First-principles data

When PdAg5 (space group Cmmm) is calculated with DFT (PBEsol), the unit cell volume (12 atoms) is 194.8 Å³ and the volume per atom is 16.24 Å³.